| Formula | Space group | Functional | Result |
|---|---|---|---|
| Na (elemental sodium) | R3̄m | PBEsol | conventional cell volume (hexagonal axes) 109.1 Å³; number of atoms in the cell 3 |
| FeRhPtAu₅ | Pmm2 | HSE06 | unit cell volume (Z = 1) 130.6 Å³ |
| AgCuB2Se4 | P2221 | r2SCAN | cell volume (16 atoms) 289.3 Å³ |
| ZnAl₆GeP₈ | Pmn2₁ | r2SCAN | unit-cell volume 653.1 Å³; number of atoms in the cell 32 |
| SiSeS | P2/m | LDA | cell volume V 114.7 Å³; number of atoms in the cell 6 |
| Nd2O3 | Cmc21 | r2SCAN | cell volume (Z = 4) 317.0 Å³ |
| Ti2RuSn | F-43m | PBE | unit cell volume 267.0 Å³; number of formula units Z 4 |
| Te | C2/c | PET-MAD-S 1.6+D3(BJ) (machine-learned potential) | unit-cell volume (64 atoms) 2432 Å³ |
| cubic CaZrO3 | Pm-3m | PBEsol | unit cell volume 68.73 Å³; number of atoms in the cell 5 |
| ScRhSn | Pnma | MACE-MPA-0 (machine-learned potential) | unit-cell volume (Z = 4) 236.7 Å³ |
| MgZnHfO₄ | Imma | r2SCAN | cell volume V 323.5 Å³; number of atoms in the cell 28 |
| LiAlAs2O7 | C2 | MACE-MPA-0 (machine-learned potential) | volume of the conventional unit cell 250.3 Å³; number of formula units Z 2 |
| CaSb10O10S6 | C2/c | r2SCAN | unit-cell volume (108 atoms) 2240 Å³ |
| MgGeN₂ (magnesium germanium nitride) | R3m | PBE | unit cell volume (hexagonal axes, 12 atoms) 151.5 Å³; volume per atom 12.63 Å³ |
| Cu₃AsS₄ | P4̄3m | PET-MAD-S 1.6 (machine-learned potential) | unit cell volume 145.6 Å³; number of formula units Z 1 |
| PbSnTi₂O₆ | P4/mmm | revPBE | cell volume V 125.8 Å³; number of atoms in the cell 10 |
| AgAl₄ | R3̄m | HSEsol | unit cell volume (hexagonal axes, Z = 3) 242.5 Å³ |
| CoPd | P4/mmm | PET-OMat-S (machine-learned potential) | unit cell volume (Z = 1) 26.62 Å³ |
| Sr₂CdSb₂ | Cmc2₁ | r2SCAN | volume of the unit cell 682.1 Å³; number of formula units Z 4 |
| NbReOs₂ | P4/mmm | r2SCAN | volume of the conventional unit cell 60.40 Å³; number of atoms in the cell 4 |
| ZnIn₃PSe₄ | P1 | BEEF-vdW | unit cell volume 257.3 Å³; number of formula units Z 1 |
| Ba₂TiNbS₆ | P3̄m1 | r2SCAN | conventional cell volume 234.5 Å³; number of formula units Z 1 |
| RbBeP | C2/m | r2SCAN+rVV10 | volume of the conventional unit cell 290.6 Å³; number of formula units Z 4 |
| InAlP2 | P-4m2 | GFN1-xTB (tight binding) | volume of the unit cell 95.00 Å³; number of formula units Z 1; volume per atom 23.75 Å³ |